{"compound": "Ba3Sc2WO9", "space_group": "P-3m1", "method": "r²SCAN", "Fröhlich polaron coupling constant for holes": 3.82, "hole polaron stabilization energy [meV]": 282, "average LO phonon energy [meV]": 70}
{"compound": "Hf3O3N2", "space_group": "Cmc21", "method": "r²SCAN", "Fröhlich polaron coupling constant for holes": 2.95, "hole polaron stabilization energy [meV]": 250, "hole-polaron mass m_pol [m0]": 5.8, "average LO phonon energy [meV]": 81}